## Fe3Co2Al3 (R3m), (0001) surface, outermost layer half a plane of Fe, subsurface Al, Co and Fe
DFT (r2SCAN) results
WF: 4.00 eV